DFT results

monoclinic Ba5SrAu5 [No. 12] | DFT (r2SCAN) | formation energy from the elements: -0.70 eV/atom
tetragonal Ca4Hg3Sb [No. 139] | DFT (r2SCAN) | formation energy from the elements: -0.76 eV/atom
triclinic C12H8ClN3OS [No. 2] | r2SCAN+rVV10 | formation energy from the elements: -0.01 eV/atom
K2Ba2SbBi [P4mm] | DFT (LDA) | formation energy from the elements: -0.73 eV/atom